With r2SCAN, we obtain for Na2TlCl3 (space group Immm, #71) a conventional cell volume (Z = 2) of 315.4 Å³.

Calculations on CdMnH2F8 (space group C2/m) with r2SCAN+U+rVV10 yield a conventional cell volume of 279.8 Å³ and a number of formula units Z of 2.

With r2SCAN+U, we obtain for CoV5O12 (space group P1, #1) a conventional cell volume of 240.8 Å³ and a number of atoms in the cell of 18.

With r2SCAN+rVV10, we obtain for Nb2SeO6 (space group C2/c, #15) a conventional cell volume of 459.0 Å³, a number of formula units Z of 4 and a volume per atom of 12.75 Å³.

Calculations on LaBiAl2O6 (space group Imm2, #44) with LDA yield a conventional cell volume (Z = 2) of 211.7 Å³.

With HISS, we obtain for Ba2Ag2Cd2S5 (space group C2/m, #12) a conventional cell volume (22 atoms) of 552.4 Å³ and a volume per atom of 25.11 Å³.

With PBE, we obtain for MgHgW2O8 (space group P2, #3) a conventional cell volume of 150.2 Å³, a number of formula units Z of 1 and a volume per atom of 12.52 Å³.

With HSE06, we obtain for Ca2H2O (space group P-3m1, #164) a conventional cell volume of 65.55 Å³ and a number of atoms in the cell of 5.

With r2SCAN, we obtain for Pd4Pt5Zn4 (space group I4/m) a conventional cell volume of 378.3 Å³, a number of formula units Z of 2 and a volume per atom of 14.55 Å³.

With SevenNet-l3i5+D3(BJ) (machine-learned potential), we obtain for Bi4SnGe3O14 (space group R-3m) a conventional cell volume (hexagonal axes) of 828.6 Å³ and a number of atoms in the cell of 66.

With GFN1-xTB (tight binding), we obtain for Y3Si6N11 (space group P4bm) a conventional cell volume (Z = 2) of 516.4 Å³.

Calculations on Co7Ni3 (space group Amm2, #38) with r2SCAN yield a conventional cell volume (20 atoms) of 213.8 Å³.